formula, symmetry, method, result
AcLiNa2Br6, R3, r2SCAN+rVV10, energy above the convex hull 83 meV atom⁻¹; energy of cohesion 3.60 eV per atom; D_calc 4.09 g/cm3; formation enthalpy with spin-orbit coupling -1.937 eV per atom
AlHg2CuTe4, Pmn2_1, r2SCAN+rVV10, energy above the convex hull 7 meV atom⁻¹; energy of cohesion 2.69 eV per atom; D_calc 6.80 g/cm3; formation enthalpy with spin-orbit coupling -0.275 eV per atom
Ca5Si2Te2, Cmce, r2SCAN+rVV10, energy above the convex hull 0.0 meV atom⁻¹; energy of cohesion 4.06 eV per atom; D_calc 3.43 g/cm3; formation enthalpy with spin-orbit coupling -1.199 eV per atom
C15H18NOP, P2_1, r2SCAN+rVV10, energy above the convex hull 197 meV atom⁻¹; energy of cohesion 4.77 eV per atom; D_calc 1.29 g/cm3
PbSrLi2Br6, R3, r2SCAN+rVV10, energy above the convex hull 39 meV atom⁻¹; energy of cohesion 3.42 eV per atom; D_calc 4.54 g/cm3; formation enthalpy with spin-orbit coupling -1.671 eV per atom
PuK2Br6, C2/m, r2SCAN+rVV10, energy above the convex hull 13 meV atom⁻¹; energy of cohesion 3.40 eV per atom; D_calc 4.35 g/cm3; formation enthalpy with spin-orbit coupling -1.811 eV per atom
RuPb2Cl8, C2/m, r2SCAN+rVV10, energy above the convex hull 43 meV atom⁻¹; energy of cohesion 3.24 eV per atom; D_calc 4.44 g/cm3; formation enthalpy with spin-orbit coupling -1.058 eV per atom
PaCuFrSe3, Cmcm, r2SCAN+rVV10, energy above the convex hull 0.0 meV atom⁻¹; D_calc 6.93 g/cm3; formation enthalpy with spin-orbit coupling -1.361 eV per atom